HSE06 gives Ba₆Y₂Fe₄O₁₅ (P2/c) a theoretical least direct gap of 4.07 eV.

HSE06 gives ZnAl₂GeN₄ (I-42m) a theoretical least direct gap of 4.23 eV.

HSEsol gives Li₃NiCoMnO₆ (C2) a theoretical least direct gap of 3.54 eV.

HSE06 predicts that LiZrIrPb (F-43m) has a theoretical least direct gap of 2.37 eV, a theoretical band gap with spin-orbit coupling of 1.82 eV and a theoretical least direct gap with spin-orbit coupling of 2.28 eV.

HSE06 gives C₁₃H₁₀F₂N₂O₃ (P-1) a theoretical least direct gap of 4.35 eV and a theoretical band gap with spin-orbit coupling of 4.32 eV.

HSE06 predicts that Rb2Ge2S5 (C2/c) has a theoretical least direct gap of 3.58 eV and a theoretical band gap with spin-orbit coupling of 3.58 eV.

HSE06 predicts that PdO2 (Cmce) has a theoretical least direct gap of 2.85 eV and a theoretical band gap with spin-orbit coupling of 2.56 eV.

HSE06 predicts that RbTlSe (P2₁/m) has a theoretical least direct gap of 2.20 eV, a theoretical band gap with spin-orbit coupling of 1.80 eV and a theoretical least direct gap with spin-orbit coupling of 2.10 eV.

HSE06 predicts that NpHfN2Te (P21/m) has a theoretical least direct gap of 1.53 eV.

r²SCAN+rVV10 gives Er₂TiS₅ (P2₁/m) (remark: 4f levels left out) a theoretical least direct gap of 0.54 eV.

HSE06 predicts that AgFeMo₂O₈ (C2/c) has a theoretical least direct gap of 2.90 eV.

HSE06 gives La₂RhTaO₇ (Imma) a theoretical least direct gap of 2.66 eV.

r2SCAN predicts that TlOsTaO6 (Cm) has a theoretical least direct gap of 0.27 eV and a theoretical band gap with spin-orbit coupling of 0.14 eV.

HSE06 gives Rb₂UPuO₆ (Fm-3m) a theoretical least direct gap of 3.22 eV.

HSE06 gives Na₆CdCl₈ (Fm-3m) a theoretical least direct gap of 5.60 eV and a theoretical band gap with spin-orbit coupling of 5.60 eV.

r2SCAN gives NaPtF₅ (C2/c) a theoretical least direct gap of 0.88 eV and a theoretical band gap with spin-orbit coupling of 0.94 eV.